Computed values

## NaHfCl14 (space group P1)
r2SCAN+rVV10 shifted to the HSE06 gap results
efficiency of an ideal solar cell 0.5 μm thick by direct absorption: 28.4 %

## C26H6F4N4S4 (space group P-1)
r2SCAN+rVV10 shifted to the HSE06 gap results
efficiency of an ideal solar cell 0.5 μm thick by direct absorption: 20.3 %